First-principles data

O₅Ta₂ [Cmmm, #65], ε_biax = +3.6% in the (100) plane | HSE06+BSE | exciton binding energy (lowest direct state) 0.500 eV | lowest bright exciton energy 3.601 eV | refractive index at λ = 589 nm from the Bethe–Salpeter equation 2.399; vs experiment: unstrained O5Ta2 (phase not stated): refractive index = 2.28 (at 400 nm)
BNbO₄ [F4̄3m, #216] | HSE06+BSE | exciton binding energy (lowest direct state) 2.112 eV | lowest bright exciton energy 4.433 eV | refractive index at λ = 589 nm from the Bethe–Salpeter equation 1.765
ClF₃H₂Na₂ [Pm, #6] | HSE06+BSE | exciton binding energy (lowest direct state) 1.533 eV | lowest bright exciton energy 4.695 eV | refractive index at λ = 589 nm from the Bethe–Salpeter equation 1.481
K3InF6 [I4/m] | HSE06+BSE | exciton binding energy (lowest direct state) 2.446 eV | lowest bright exciton energy 5.535 eV | refractive index at λ = 589 nm from the Bethe–Salpeter equation 1.480
BaMgS2O8 [R-3] | G0W0+BSE | exciton binding energy (lowest direct state) 1.230 eV | lowest bright exciton energy 8.472 eV | refractive index at λ = 589 nm from the Bethe–Salpeter equation 1.652
SiH4 [I-43m], -2.4% biaxial strain in the (111) plane, other dimensions held | HSE06+BSE | exciton binding energy (lowest direct state) 1.839 eV | lowest bright exciton energy 6.391 eV | refractive index at λ = 589 nm from the Bethe–Salpeter equation 1.750
zircon-type HfO₄Si, ε_biax = -1.5% in the (001) plane | HSE06+BSE | exciton binding energy (lowest direct state) 0.994 eV | lowest bright exciton energy 6.757 eV | refractive index at λ = 589 nm from the Bethe–Salpeter equation 2.021
La₄O₈Pt [Cmmm, #65], at 3 GPa | HSE06+BSE (remark: doubtful) | exciton binding energy (lowest direct state) 1.188 eV
CuNa₅O₂Te [P4/mmm, #123], +1.2% shear, axes [100] and [001] | HSE06+BSE | exciton binding energy (lowest direct state) 1.676 eV
O₄Tl₃V [Imm2, #44] | G0W0+BSE | exciton binding energy (lowest direct state) 0.472 eV | lowest bright exciton energy 3.352 eV | refractive index at λ = 589 nm from the Bethe–Salpeter equation 2.515
F₄MgRbTl [I4mm, #107], ε_biax = -1.2% in the (001) plane | HSE06+BSE | exciton binding energy (lowest direct state) 0.939 eV | lowest bright exciton energy 4.319 eV | refractive index at λ = 589 nm from the Bethe–Salpeter equation 1.819
AuI₂K [C2/m, #12] | HSE06+BSE | exciton binding energy (lowest direct state) 1.617 eV | refractive index at λ = 589 nm from the Bethe–Salpeter equation 1.952
ordered Cd₀.₂Mg₀.₈O [I4̄m2, #119], +6.75% shear, axes [001] and [100] | HSE06+BSE | exciton binding energy (lowest direct state) 0.778 eV | lowest bright exciton energy 2.539 eV
BKMgO₃ [C2/c, #15] | HSE06+BSE | exciton binding energy (lowest direct state) 0.961 eV | lowest bright exciton energy 5.205 eV | refractive index at λ = 589 nm from the Bethe–Salpeter equation 1.696
GeO₄Ti [I4₁/a, #88] | HSE06+BSE | exciton binding energy (lowest direct state) 0.429 eV | lowest bright exciton energy 3.891 eV | refractive index at λ = 589 nm from the Bethe–Salpeter equation 2.497
Mg2LaTaO6 [R-3] | HSE06+BSE (remark: doubtful) | exciton binding energy (lowest direct state) 1.267 eV | lowest bright exciton energy 4.876 eV | photon energy at which the absorption coefficient reaches 10 μm⁻¹ 4.752 eV | reflectivity at 589 nm 11.78 % | index of refraction n for 589 nm light 2.045
rock-salt OSr [Fm3̄m, #225] | HSE06+BSE | exciton binding energy (lowest direct state) 0.432 eV | lowest bright exciton energy 4.446 eV | refractive index at λ = 589 nm from the Bethe–Salpeter equation 2.070; vs experiment: refractive index = 1.871 (at 589 nm)
C₁₄H₂₄Pb₂ [C2/m, #12] | HSE06+BSE | exciton binding energy (lowest direct state) 2.109 eV | lowest bright exciton energy 4.540 eV | refractive index at λ = 589 nm from the Bethe–Salpeter equation 1.796
fergusonite LuO₄Ta [C2/c, #15] | HSE06+BSE (remark: doubtful) | exciton binding energy (lowest direct state) 0.812 eV | refractive index at λ = 589 nm from the Bethe–Salpeter equation 2.188
F₇KLuY [Amm2, #38] | HSE06+BSE (remark: doubtful) | exciton binding energy (lowest direct state) 3.843 eV | lowest bright exciton energy 5.341 eV | refractive index at λ = 589 nm from the Bethe–Salpeter equation 1.530
C₆H₅FN₂ [P1̄, #2], at 4 GPa | HSE06+BSE | exciton binding energy (lowest direct state) 1.645 eV | lowest bright exciton energy 3.185 eV | refractive index at λ = 589 nm from the Bethe–Salpeter equation 1.927
YNbO4 [P-4m2] | G0W0+BSE | exciton binding energy (lowest direct state) 0.395 eV | lowest bright exciton energy 3.296 eV | refractive index at λ = 589 nm from the Bethe–Salpeter equation 2.520
AlB₂BaGaO₇ [R3, #146], uniaxial strain ∥ [112̄0]: +2.4% | HSE06+BSE | exciton binding energy (lowest direct state) 1.308 eV | lowest bright exciton energy 4.779 eV | refractive index at λ = 589 nm from the Bethe–Salpeter equation 1.674
antifluorite Li₂O, uniaxial strain ∥ [001]: +0.5% | HSE06+BSE | exciton binding energy (lowest direct state) 0.963 eV | lowest bright exciton energy 6.074 eV | refractive index at λ = 589 nm from the Bethe–Salpeter equation 1.830; vs experiment: unstrained Li2O (Fm-3m): refractive index = 1.644 (at 589.3 nm, 293 K)